Computed values

r²SCAN gives TiGe [Cmcm] an ε<sub>2</sub>^inter(0.5 eV) of 55, an ε<sub>2</sub>^inter(0.75 eV) of 43, an ε<sub>2</sub>^inter(1 eV) of 33, an ε<sub>2</sub>^inter(1.25 eV) of 26, an ε<sub>2</sub>^inter(1.5 eV) of 24 and an ε<sub>2</sub>^inter(2 eV) of 18. r²SCAN gives SnIr<sub>3</sub>La<sub>2</sub> [R-3m] an ε<sub>2</sub>^inter(3 eV) of 15 and an ε<sub>2</sub>^inter(5 eV) of 9.2. r²SCAN gives ZnAuSc<sub>2</sub> [Fm-3m] an ε<sub>2</sub>^inter(0.5 eV) of 63, an ε<sub>2</sub>^inter(0.75 eV) of 17, an ε<sub>2</sub>^inter(1 eV) of 9.0, an ε<sub>2</sub>^inter(1.25 eV) of 9.4, an ε<sub>2</sub>^inter(1.5 eV) of 8.6 and an ε<sub>2</sub>^inter(2 eV) of 9.5. r²SCAN gives Hf<sub>2</sub>Se<sub>3</sub> [P2<sub>1</sub>/m] an ε<sub>2</sub>^inter(0.5 eV) of 38, an ε<sub>2</sub>^inter(0.75 eV) of 33, an ε<sub>2</sub>^inter(1 eV) of 30, an ε<sub>2</sub>^inter(1.25 eV) of 18, an ε<sub>2</sub>^inter(1.5 eV) of 8.3 and an ε<sub>2</sub>^inter(2 eV) of 3.9. r²SCAN gives NbVCrFe [F-43m] an ε<sub>2</sub>^inter(3 eV) of 22 and an ε<sub>2</sub>^inter(5 eV) of 14. r²SCAN gives ordered YIn<sub>0.75</sub>Al<sub>0.25</sub> [P4/mmm] an ε<sub>2</sub>^inter(3 eV) of 12 and an ε<sub>2</sub>^inter(5 eV) of 5.2. r²SCAN gives MnN [F-43m] an ε<sub>2</sub>^inter(0.5 eV) of 17, an ε<sub>2</sub>^inter(0.75 eV) of 31, an ε<sub>2</sub>^inter(1 eV) of 29, an ε<sub>2</sub>^inter(1.25 eV) of 18, an ε<sub>2</sub>^inter(1.5 eV) of 12 and an ε<sub>2</sub>^inter(2 eV) of 14. r²SCAN gives Heusler InAu<sub>2</sub>Ho an ε<sub>2</sub>^inter(0.5 eV) of 17, an ε<sub>2</sub>^inter(0.75 eV) of 48, an ε<sub>2</sub>^inter(1 eV) of 46, an ε<sub>2</sub>^inter(1.25 eV) of 38, an ε<sub>2</sub>^inter(1.5 eV) of 34 and an ε<sub>2</sub>^inter(2 eV) of 10. r²SCAN gives CrZrAs<sub>2</sub> [P-3m1] an ε<sub>2</sub>^inter(3 eV) of 12 and an ε<sub>2</sub>^inter(5 eV) of 11. r²SCAN gives CdHg<sub>4</sub>MgLi<sub>2</sub> [R-3m] an ε<sub>2</sub>^inter(0.5 eV) of 68, an ε<sub>2</sub>^inter(0.75 eV) of 51, an ε<sub>2</sub>^inter(1 eV) of 57, an ε<sub>2</sub>^inter(1.25 eV) of 34, an ε<sub>2</sub>^inter(1.5 eV) of 17 and an ε<sub>2</sub>^inter(2 eV) of 13. r²SCAN gives B2 AgGd an ε<sub>2</sub>^inter(3 eV) of 7.0 and an ε<sub>2</sub>^inter(5 eV) of 6.7. r²SCAN gives InZr<sub>3</sub>C [Cmcm] an ε<sub>2</sub>^inter(3 eV) of 13 and an ε<sub>2</sub>^inter(5 eV) of 8.4. r²SCAN gives ZnRh<sub>2</sub>Sc<sub>4</sub> [R-3m] an ε<sub>2</sub>^inter(0.5 eV) of 48, an ε<sub>2</sub>^inter(0.75 eV) of 35, an ε<sub>2</sub>^inter(1 eV) of 25, an ε<sub>2</sub>^inter(1.25 eV) of 24, an ε<sub>2</sub>^inter(1.5 eV) of 20 and an ε<sub>2</sub>^inter(2 eV) of 12. r²SCAN gives Sn<sub>4</sub>AgRh<sub>3</sub>Ba<sub>2</sub> [P-4m2] an ε<sub>2</sub>^inter(0.5 eV) of 82, an ε<sub>2</sub>^inter(0.75 eV) of 45, an ε<sub>2</sub>^inter(1 eV) of 31, an ε<sub>2</sub>^inter(1.25 eV) of 21, an ε<sub>2</sub>^inter(1.5 eV) of 15 and an ε<sub>2</sub>^inter(2 eV) of 10. r2SCAN+rVV10 gives GaMgRb<sub>2</sub>Sb<sub>2</sub> [Ibam] an ε<sub>2</sub>^inter(3 eV) of 8.7 and an ε<sub>2</sub>^inter(5 eV) of 8.2. r²SCAN gives Pd<sub>5</sub>Mg<sub>2</sub>GeSi<sub>2</sub> [P4/mbm] an ε<sub>2</sub>^inter(3 eV) of 8.0 and an ε<sub>2</sub>^inter(5 eV) of 6.6. r²SCAN gives Sn<sub>4</sub>AuPt<sub>3</sub>Y<sub>2</sub> [P-4m2] an ε<sub>2</sub>^inter(0.5 eV) of 31, an ε<sub>2</sub>^inter(0.75 eV) of 25, an ε<sub>2</sub>^inter(1 eV) of 22, an ε<sub>2</sub>^inter(1.25 eV) of 19, an ε<sub>2</sub>^inter(1.5 eV) of 15 and an ε<sub>2</sub>^inter(2 eV) of 17. r²SCAN gives Ti3SiN4 [Pm-3m] an ε<sub>2</sub>^inter(0.5 eV) of 85, an ε<sub>2</sub>^inter(0.75 eV) of 23, an ε<sub>2</sub>^inter(1 eV) of 14, an ε<sub>2</sub>^inter(1.25 eV) of 10, an ε<sub>2</sub>^inter(1.5 eV) of 8.5 and an ε<sub>2</sub>^inter(2 eV) of 6.4. r²SCAN predicts that AlB2-type Ga<sub>2</sub>Ba has an ε<sub>2</sub>^inter(3 eV) of 12 and an ε<sub>2</sub>^inter(5 eV) of 8.0. r²SCAN predicts that eta-Fe<sub>2</sub>Ti<sub>4</sub>O has an ε<sub>2</sub>^inter(0.5 eV) of 68, an ε<sub>2</sub>^inter(0.75 eV) of 54, an ε<sub>2</sub>^inter(1 eV) of 41, an ε<sub>2</sub>^inter(1.25 eV) of 38, an ε<sub>2</sub>^inter(1.5 eV) of 30 and an ε<sub>2</sub>^inter(2 eV) of 20. r²SCAN gives Ni<sub>5</sub>Sc<sub>4</sub>Sr [P4/mmm] an ε<sub>2</sub>^inter(3 eV) of 10 and an ε<sub>2</sub>^inter(5 eV) of 9.0. r²SCAN gives Ni4Al11 [P-1] an ε<sub>2</sub>^inter(3 eV) of 17 and an ε<sub>2</sub>^inter(5 eV) of 8.0. r²SCAN gives Ni<sub>2</sub>SiP [P2<sub>1</sub>/c] an ε<sub>2</sub>^inter(3 eV) of 11 and an ε<sub>2</sub>^inter(5 eV) of 14. r²SCAN gives IrFe<sub>4</sub>Mo [F-43m] an ε<sub>2</sub>^inter(0.5 eV) of 106, an ε<sub>2</sub>^inter(0.75 eV) of 63, an ε<sub>2</sub>^inter(1 eV) of 39, an ε<sub>2</sub>^inter(1.25 eV) of 33, an ε<sub>2</sub>^inter(1.5 eV) of 38 and an ε<sub>2</sub>^inter(2 eV) of 40. r²SCAN gives CuPdBaSi [R3m] an ε<sub>2</sub>^inter(0.5 eV) of 31, an ε<sub>2</sub>^inter(0.75 eV) of 23, an ε<sub>2</sub>^inter(1 eV) of 16, an ε<sub>2</sub>^inter(1.25 eV) of 8.5, an ε<sub>2</sub>^inter(1.5 eV) of 8.7 and an ε<sub>2</sub>^inter(2 eV) of 13. r²SCAN gives Mg2Al3B10 [P6/mmm] an ε<sub>2</sub>^inter(3 eV) of 3.4 and an ε<sub>2</sub>^inter(5 eV) of 14. r²SCAN gives In<sub>7</sub>Mg<sub>5</sub>Ba [Imm2] an ε<sub>2</sub>^inter(3 eV) of 9.4 and an ε<sub>2</sub>^inter(5 eV) of 1.8. r2SCAN+rVV10 predicts that telluronevskite (Bi<sub>3</sub>TeSe<sub>2</sub>) [P-3m1] has an ε<sub>2</sub>^inter(3 eV) of 29 and an ε<sub>2</sub>^inter(5 eV) of 3.0. r2SCAN+rVV10 predicts that Sn<sub>4</sub>SbAsTe<sub>2</sub> [P2/m] has an ε<sub>2</sub>^inter(3 eV) of 12 and an ε<sub>2</sub>^inter(5 eV) of 2.7. r²SCAN gives PtHo [Pnma] an ε<sub>2</sub>^inter(3 eV) of 15 and an ε<sub>2</sub>^inter(5 eV) of 8.4. r²SCAN gives GaIrRuZr [F-43m] an ε<sub>2</sub>^inter(3 eV) of 16 and an ε<sub>2</sub>^inter(5 eV) of 17. r²SCAN predicts that Pt<sub>3</sub>ZrCa<sub>2</sub>Ge<sub>4</sub> [P-4m2] has an ε<sub>2</sub>^inter(0.5 eV) of 64, an ε<sub>2</sub>^inter(0.75 eV) of 42, an ε<sub>2</sub>^inter(1 eV) of 28, an ε<sub>2</sub>^inter(1.25 eV) of 23, an ε<sub>2</sub>^inter(1.5 eV) of 16 and an ε<sub>2</sub>^inter(2 eV) of 20.